{"formula": "tetragonal YSi2TaO8", "sg": "No. 119", "xc": "PET-OMAD-S (machine-learned potential)", "polycrystalline shear modulus in the Voigt-Reuss-Hill approximation [GPa]": 96.73, "Hill Young's modulus EH [GPa]": 251.8, "elastic tensor component C11 [GPa]": 398.1, "elastic tensor component C12 [GPa]": 56.77, "elastic tensor component C13 [GPa]": 135.7, "elastic tensor component C33 [GPa]": 477.9}
{"formula": "orthorhombic ZnRh2Sc6", "sg": "No. 71", "xc": "DFT-r2SCAN", "Re(ε) at 633 nm": -3.9, "Im(ε) at 633 nm": 20}
{"formula": "orthorhombic PbAg2GeSe4", "sg": "No. 23", "xc": "r2SCAN+rVV10", "modulus of the germanium nuclear quadrupole coupling e²Qq/h [MHz]": 3.23, "frequency of the uppermost Ge NQR line [MHz]": 0.532, "Se-site Vzz [×10²¹ V/m²]": 25.9, "Se quadrupolar asymmetry parameter ηQ": 0.27}
{"formula": "hexagonal TlMgLa", "sg": "No. 189", "xc": "DFT-r2SCAN", "absorption cross section per unit volume of a small sphere in water from 400 to 700 nm [μm²/μm³]": 17, "absorption cross section per unit volume of a small sphere in water from 700 to 1350 nm [μm²/μm³]": 3.3}